Calculated properties

| Crystal | Space group | System | Theory | Remark | Result |
|---|---|---|---|---|---|
| Rh12V6Zn | No. 148 | - | DFT (r2SCAN) | - | optical reflectivity R at 450 nm 71 %; optical reflectivity R at 550 nm 70 %; optical reflectivity R at 633 nm 70 %; optical reflectivity R at 650 nm 70 % |
| K4Zr5O12 | P-3m1 | - | DFT (r2SCAN) | - | bulk modulus divided by modulus of rigidity 2.33; vl 7.11 km s⁻¹; transverse acoustic velocity 3.72 km s⁻¹; mean sound speed 4.16 km s⁻¹; Debye temperature θD 506 K; theoretical minimum κL 1.4 W/(m K) |
| Ca2Ge3Pt | No. 191 | - | DFT (r2SCAN) | - | formation enthalpy -0.82 eV atom⁻¹ |
| FHOSr | No. 186 | - | hybrid DFT (HSE06) | - | volume per atom 13.7 Å³ per atom |
| MnNiScSi2 | No. 119 | - | DFT (r2SCAN) | - | elastic stiffness constant C11 197 GPa; elastic stiffness constant C12 88.5 GPa; elastic stiffness constant C13 83.6 GPa; elastic stiffness constant C33 222 GPa; elastic stiffness constant C44 75.6 GPa; elastic stiffness constant C66 65.4 GPa |
| SSe2Y | No. 63 | - | r2SCAN+rVV10 | metallic, and in good metals electrons carry most of the heat | bulk modulus divided by modulus of rigidity 1.78; vl 4.47 km s⁻¹; transverse acoustic velocity 2.53 km s⁻¹; mean sound speed 2.81 km s⁻¹; Debye temperature θD 300 K; theoretical minimum κL 0.68 W/(m K) |
| layered LiRhO2 | R-3m | - | GW (G0W0@r2SCAN) | - | theoretical band gap 3.14 eV |
| CaP4Sr2Zn2 | No. 12 | - | PBEsol+D3(BJ) | doubtful: it includes the strain energy of another functional's geometry | formation enthalpy -0.91 eV atom⁻¹ |
| GePt3 | No. 12 | - | DFT (r2SCAN) | - | net magnetization 0.00 Bohr magnetons per atom |
| AsIn3Te3 | No. 8 | negative charge carriers (e⁻) | r2SCAN + spin-orbit coupling | The undoped crystal's own electrons and holes change the coefficient by 10 μV/K or more up to 10¹⁸ per cm³ at 300 K, up to 10¹⁹ at 600 K and up to 10¹⁹ at 900 K, and the second set's often at heavier doping and lower temperature too. Those values hang on the gap, and on giving electrons and holes the same relaxation time. r2SCAN usually makes a gap too narrow. HSE06 gives these bands a gap of 0.37 eV | largest ratio of power factor to scattering time at 300 K 0.91 ×10¹⁰ W/(m K² s); largest ratio of power factor to scattering time at 600 K 5.4 ×10¹⁰ W/(m K² s); largest ratio of power factor to scattering time at 900 K 16 ×10¹⁰ W/(m K² s) |
| Mg4SSe3TeZn | No. 1 | - | SevenNet-l3i5 (machine-learned potential) | - | transverse elastic wave velocity in the polycrystal 2.175 km s⁻¹; Debye temperature from elastic constants 243.0 K |
| C14H15NO2S2 | No. 4 | - | r2SCAN+rVV10 | - | electron effective mass 19.00 mₑ |